{"compound": "LaMg3Ge2", "space_group": "No. 12", "method": "r²SCAN", "states at the Fermi level per eV per atom of its element (La 5d)": 0.96, "states at the Fermi level per eV per atom of its element (La 4f)": 0.11, "states at the Fermi level per eV per atom of its element (Ge 4s)": 0.047, "states at the Fermi level per eV per atom of its element (Ge 4p)": 0.23}